Computed values

| Formula | Space group | Theory | Result |
|---|---|---|---|
| CaTaGe<sub>3</sub> | P6<sub>3</sub>/mmc | r2SCAN meta-GGA | conventional cell volume (10 atoms) 202.6 Å³; volume per atom 20.26 Å³ |
| PtNi<sub>2</sub>Ge<sub>3</sub> | P4/mmm | BEEF-vdW | conventional cell volume 86.65 Å³; number of atoms in the cell 6 |
| Zr<sub>4</sub>Se<sub>2</sub>TeS<sub>5</sub> | Cm | r2SCAN+rVV10 | conventional cell volume 599.9 Å³; number of formula units Z 2 |
| AgCu<sub>6</sub>In | P-6m2 | DFT (PBEsol) | conventional cell volume (Z = 1) 105.2 Å³ |
| PrSmBr<sub>5</sub> | P2<sub>1</sub>/m | r2SCAN+rVV10 | conventional cell volume 424.9 Å³; number of atoms in the cell 14; volume per atom 30.35 Å³ |
| La<sub>4</sub>Sb<sub>3</sub>O<sub>4</sub> | Amm2 | r2SCAN meta-GGA | conventional cell volume 519.0 Å³; number of atoms in the cell 22; volume per atom 23.59 Å³ |
| NaCl-type tin(II) sulfide | - | DFT (PBE) | conventional cell volume (8 atoms) 203.2 Å³ |
| TlNi<sub>3</sub>S<sub>4</sub> | Fmm2 | r2SCAN meta-GGA | conventional cell volume 733.1 Å³; number of formula units Z 4 |
| Ba<sub>2</sub>CoO<sub>3</sub> | Immm | CHGNet 0.3.0 (machine-learned potential) | conventional cell volume (12 atoms) 216.6 Å³; volume per atom 18.05 Å³ |
| K<sub>3</sub>B<sub>6</sub>O<sub>10</sub>Br | R3m | HSE06 hybrid DFT | conventional cell volume (hexagonal axes, Z = 3) 793.2 Å³ |
| Na<sub>2</sub>Se<sub>2</sub> (sodium diselenide) | P6<sub>3</sub>/mmc | r2SCAN+rVV10 | conventional cell volume 196.6 Å³; number of atoms in the cell 8 |
| Ca | Im-3m | PET-MAD-S 1.6 (machine-learned potential) | conventional cell volume 85.59 Å³; number of atoms in the cell 2 |
| LaHgAsO | P4/nmm | SevenNet-0 (machine-learned potential) | conventional cell volume (8 atoms) 176.0 Å³; volume per atom 22.00 Å³ |
| Mo<sub>2</sub>V<sub>2</sub>S<sub>7</sub>Se | P3m1 | PBE+D3(BJ) | conventional cell volume 206.8 Å³; number of formula units Z 1 |
| WMo<sub>3</sub>N<sub>2</sub> | C2/m | SevenNet-l3i5 (machine-learned potential) | conventional cell volume 292.7 Å³; number of formula units Z 4 |
| B<sub>3</sub>AlP<sub>3</sub>As | Pmm2 | HSE06 hybrid DFT | conventional cell volume 112.1 Å³; number of formula units Z 1 |
| Mg3Hg2Se5 | R3m | DFT (PBEsol) | conventional cell volume (hexagonal axes) 816.4 Å³; number of formula units Z 3; volume per atom 27.21 Å³ |
| Ag<sub>4</sub>NiCo<sub>2</sub>MnO<sub>8</sub> | P312 | r2SCAN+U | conventional cell volume (Z = 3) 542.9 Å³; volume per atom 11.31 Å³ |
| ZrSSe | P3m1 | rev-vdW-DF2 | conventional cell volume (Z = 1) 71.32 Å³; volume per atom 23.77 Å³ |
| cubic SrSnO3 | Pm-3m | AM05 | conventional cell volume 67.36 Å³; number of atoms in the cell 5 |
| TiZnGa | P63/mmc | DFT (PBEsol) | conventional cell volume (6 atoms) 88.84 Å³; volume per atom 14.81 Å³ |
| Hf2WCo3AlGe2 | Pm | DFT (PBEsol) | conventional cell volume (Z = 1) 127.7 Å³ |
| NaPt<sub>2</sub>Bi<sub>3</sub> | R3m | r2SCAN meta-GGA | conventional cell volume (hexagonal axes, Z = 3) 449.8 Å³; volume per atom 24.99 Å³ |
| YMgFe<sub>2</sub>Co<sub>2</sub> | Imm2 | r2SCAN meta-GGA | conventional cell volume (Z = 2) 179.2 Å³ |
| BeTlCl3 | C2/m | HSE06 hybrid DFT | conventional cell volume (Z = 4) 546.4 Å³; volume per atom 27.32 Å³ |
| In<sub>3</sub>Sb<sub>2</sub>As | P3m1 | PBE+D3(BJ) | conventional cell volume (Z = 1) 198.9 Å³ |
| YMgPdSn | F-43m | r2SCAN meta-GGA | conventional cell volume 328.6 Å³; number of formula units Z 4; volume per atom 20.54 Å³ |
| SrCuSF | P4/nmm | BLYP+D3(BJ) | conventional cell volume 134.3 Å³; number of formula units Z 2 |
| MoPt4 | I4/m | r2SCAN+rVV10 | conventional cell volume (Z = 2) 150.3 Å³ |
| Fe6ZnO8 | Fm-3m | PBE+U | conventional cell volume 838.8 Å³; number of formula units Z 4 |
| NaLiTa<sub>2</sub>S<sub>6</sub> | Cmmm | MACE-MPA-0 (machine-learned potential) | conventional cell volume 416.9 Å³; number of formula units Z 2 |
| Tl2BeCl4 | I-42m | r2SCAN+rVV10 | conventional cell volume 375.2 Å³; number of formula units Z 2 |